{"formula": "LuNi2B2C", "sg": "I4/mmm", "xc": "GGA-PBEsol", "ρ_0 × λ (∥ c) [10⁻¹⁶ Ω m²]": 9.902}
{"formula": "Rb3BiSe3", "sg": "P2_13", "case": "(210) facet, Bi termination above Rb", "xc": "r2SCAN+rVV10", "γ_surf [J/m2]": 0.37}